Computed values

r2SCAN meta-GGA run on monoclinic Pd5Te (space group #12) finished: resistivity times mean free path along worst axis = 23.0 ×10⁻¹⁶ Ω m²